Computed values

MACE-MPA-0 (machine-learned potential) gives CaAuZn2Si (space group I4mm) a unit cell volume (10 atoms) of 191.2 Å³.
HISS gives Ag7Pt (space group C2/m) a unit cell volume of 276.2 Å³, a number of formula units Z of 2 and a volume per atom of 17.26 Å³.
PET-MAD-S 1.6 (machine-learned potential) gives GeMoS4 (space group Imma) a unit cell volume (24 atoms) of 479.2 Å³ and a volume per atom of 19.97 Å³.
r²SCAN gives SrY3Ir8 (space group R3m) a unit cell volume (hexagonal axes) of 652.3 Å³, a number of formula units Z of 3 and a volume per atom of 18.12 Å³.
rVV10 gives NiC2N2SeS (space group Cm) a unit cell volume of 235.4 Å³ and a number of atoms in the cell of 14.
rev-vdW-DF2 predicts that Cs2SnI6 double perovskite has a unit cell volume of 1568 Å³, a number of formula units Z of 4 and a volume per atom of 43.56 Å³.
vdW-DF3-opt2 gives C14H10B2Cl4O4 (space group P-1) a unit cell volume of 394.8 Å³ and a number of atoms in the cell of 34.
GGA-PBEsol predicts that YPtSiGe (space group C2/m) has a unit cell volume of 591.2 Å³, a number of formula units Z of 8 and a volume per atom of 18.48 Å³.
GGA-PBEsol predicts that IrCu2Al3 (space group Cmmm) has a unit cell volume of 156.6 Å³ and a number of atoms in the cell of 12.
r²SCAN predicts that AgAuNiSn (space group P3m1) has a unit cell volume of 70.85 Å³ and a number of formula units Z of 1.
r2SCAN+U predicts that MnGa2WO8 (space group Cmmm) has a unit cell volume (24 atoms) of 244.8 Å³.
r²SCAN gives GdRu3B2 (space group P6/mmm) a unit cell volume (6 atoms) of 78.96 Å³.
HSE06+D3(BJ) predicts that ZnSnS3 (space group R-3) has a unit cell volume (hexagonal axes, 30 atoms) of 608.4 Å³ and a volume per atom of 20.28 Å³.
PET-OMAD-S (machine-learned potential) gives Cu2Ag (space group P-3m1) a unit cell volume of 79.18 Å³, a number of formula units Z of 2 and a volume per atom of 13.20 Å³.
vdW-DF-C09 gives CsRbLi2Br4 (space group Imm2) a unit cell volume (16 atoms) of 497.9 Å³ and a volume per atom of 31.12 Å³.
Stillinger-Weber (force field) gives Cd3HgSe4 (space group Pc) a unit cell volume (16 atoms) of 444.7 Å³ and a volume per atom of 27.79 Å³.